{"formula": "Cs4GeSiS6", "sg": "Cm", "xc": "r²SCAN+rVV10", "gap slope with pressure [meV/GPa]": 32.1, "calculated gap slope with log volume [eV]": -0.59, "calculated least direct gap slope with log volume [eV]": -0.95, "hydrostatic bulk modulus [GPa]": 18.3}
{"formula": "P6₃/mmc Sc₂O₂S(0001)/Fddd Ag₂SeO₄(001) interface", "xc": "r²SCAN+rVV10", "work of separation [J/m²]": 0.90, "shortest distance across [Å]": 2.29, "interface dipole [eV]": -0.39}
{"formula": "CH₃N₂ORb", "sg": "Pbca, #61", "xc": "r²SCAN+rVV10", "bulk modulus [GPa]": 26}
{"formula": "Sr₂PtO₂H₂S₂", "sg": "C2/m, #12", "xc": "r2SCAN meta-GGA", "volume [Å³ per atom]": 16.7}
{"formula": "SrK₂I₂Cl₂", "sg": "I4/mmm, #139", "xc": "r²SCAN+rVV10 shifted to the HSE06 gap", "refractive index at long wavelengths": 1.69, "electronic permittivity": 2.87, "refractive index at 589 nm": 1.73, "birefringence at long wavelengths": 0.031, "birefringence at 589 nm": 0.034, "Abbe number": 29}
{"formula": "PtNi₆Cr₂", "sg": "C2/m, #12", "xc": "r2SCAN meta-GGA", "nearest neighbours (Ni–Ni) [Å]": 2.43, "nearest neighbours (Cr–Ni) [Å]": 2.44, "nearest neighbours (Ni–Pt) [Å]": 2.55}
{"formula": "MoCu₂Te₄", "sg": "I-42m, #121", "xc": "r²SCAN+rVV10", "calculated least direct gap [eV]": 0.66, "calculated band gap with spin-orbit coupling [eV]": 0.41}
{"formula": "Bi2AlCrO6", "sg": "R3", "xc": "r²SCAN + spin-orbit coupling", "orbital moments (spins along c, Cr) [μB]": -0.028, "orbital moments (spins along a, Cr) [μB]": -0.029}